First-principles data

Q: What does DFT-r2SCAN give for Cr4 Mo1 V3 (#47)?
A: The μ$_{0M}$ is 0.22 T and the spin polarization at the Fermi level is -61 %.

Task: estimate the DFT-r2SCAN result for Fe4Ni7Zn (P-1).
Answer: μ$_{0M}$ 1.39 T and spin polarization at the Fermi level -55 %

Task: estimate the DFT-r2SCAN result for Ba2 Cs2 O6 Pu1 (#12).
Answer: μ$_{0M}$ 0.091 T

Task: estimate the DFT-r2SCAN result for Fe4 Ga1 V1 (#65).
Answer: μ$_{0M}$ 1.30 T and spin polarization at the Fermi level -12 %

Q: What does r2SCAN+U give for Zn2NiPaO6 (C2/c)?
A: The μ$_{0M}$ is 0.095 T and the spin polarization at the Fermi level is 99 %.

Task: estimate the DFT-r2SCAN result for Ge1 Ni6 Rh1 (#12).
Answer: μ$_{0M}$ 0.48 T and spin polarization at the Fermi level -59 %

Q: What does DFT-r2SCAN give for UCo2Si2 (I4/mmm)?
A: The μ$_{0M}$ is 0.055 T and the spin polarization at the Fermi level is 14 %.

Q: What does r2SCAN+U give for Cr1 Cu2 In1 O4 (#164)?
A: The μ$_{0M}$ is 0.36 T.

Q: What does DFT-r2SCAN give for Fe3 Ni2 Rh3 (#71)?
A: The μ$_{0M}$ is 1.66 T and the spin polarization at the Fermi level is -39 %.

Task: estimate the DFT-r2SCAN result for Co2 Ni2 V1 (#12).
Answer: μ$_{0M}$ 0.76 T and spin polarization at the Fermi level -50 %

Task: estimate the DFT-r2SCAN result for Hf4 Mn1 Ru3 (#47).
Answer: μ$_{0M}$ 0.007 T and spin polarization at the Fermi level -20 %

Task: estimate the r2SCAN+U result for Ge2MoO6 (C2/c).
Answer: μ$_{0M}$ 0.20 T

Task: estimate the DFT-r2SCAN result for Co2 Fe1 Ti1 (#123).
Answer: μ$_{0M}$ 1.31 T and spin polarization at the Fermi level 32 %

Task: estimate the DFT-r2SCAN result for Ca2Mg (Cmcm).
Answer: μ$_{0M}$ 0.017 T and spin polarization at the Fermi level 14 %

Q: What does DFT-r2SCAN give for Ca1 Sr7 (#187)?
A: The μ$_{0M}$ is 0.002 T.

Task: estimate the DFT-r2SCAN result for Co2 Fe3 Rh1 (#123).
Answer: μ$_{0M}$ 2.25 T and spin polarization at the Fermi level -50 %

Task: estimate the DFT-r2SCAN result for Bi1 O4 Pu1 (#141).
Answer: μ$_{0M}$ 0.44 T and spin polarization at the Fermi level 89 %

Task: estimate the DFT-r2SCAN result for B2 Fe1 Rh5 Ti2 (#127).
Answer: μ$_{0M}$ 0.35 T and spin polarization at the Fermi level -50 %
Experiment gives it a saturation moment per atom of 0.23 μB (5 K, at 7 T).

Q: What does r2SCAN+rVV10 give for Ba1 Ni3 Sr1 (#156)?
A: The μ$_{0M}$ is 0.044 T and the spin polarization at the Fermi level is -39 %.

Task: estimate the r2SCAN+rVV10 result for Ag1 Br6 Nb1 Rb1 (#163).
Answer: μ$_{0M}$ 0.038 T

Task: estimate the r2SCAN+U result for Mn1 O12 P4 (#14).
Answer: μ$_{0M}$ 0.17 T

Q: What does DFT-r2SCAN give for As1 Cu1 Ni14 (#38)?
A: The μ$_{0M}$ is 0.59 T and the spin polarization at the Fermi level is -66 %.

Task: estimate the r2SCAN+U result for Fe2 Li3 Ni2 O8 (#2).
Answer: μ$_{0M}$ 0.42 T

Task: estimate the DFT-r2SCAN result for La1 Mn1 N2 (#59).
Answer: μ$_{0M}$ 0.00 T and E(lowest non-FM order) − E(FM) -193 meV per magnetic atom

Task: estimate the DFT-r2SCAN result for HfMnRh2 (Fm-3m).
Answer: μ$_{0M}$ 0.90 T and spin polarization at the Fermi level 6 %

Task: estimate the r2SCAN+rVV10 result for Y6IrAs2 (P-62m).
Answer: μ$_{0M}$ 0.18 T and spin polarization at the Fermi level 34 %

Q: What does r2SCAN+U give for iron(III) oxide (#194)?
A: The μ$_{0M}$ is 0.00 T and the E(lowest non-FM order) − E(FM) is -203.3 meV per magnetic atom.
In the lab, Fe2O3 (γ (maghemite)) shows a saturation magnetisation of 0.547 T.

Task: estimate the r2SCAN+U result for Cu2 Mn1 O24 P6 Ti3 (#1).
Answer: μ$_{0M}$ 0.080 T and spin polarization at the Fermi level 100 %

Q: What does DFT-r2SCAN give for CsK4Hg3F12 (Im-3)?
A: The μ$_{0M}$ is 0.029 T and the spin polarization at the Fermi level is -100 %.

Q: What does DFT-r2SCAN give for Cu1 Ni1 Pt1 S4 (#74)?
A: The μ$_{0M}$ is 0.10 T and the spin polarization at the Fermi level is 100 %.

Q: What does DFT-r2SCAN give for Cs2 F6 Rh1 (#139)?
A: The μ$_{0M}$ is 0.064 T.

Q: What does r2SCAN+U give for Mn7V(PO4)12 (P1)?
A: The μ$_{0M}$ is 0.090 T and the spin polarization at the Fermi level is 96 %.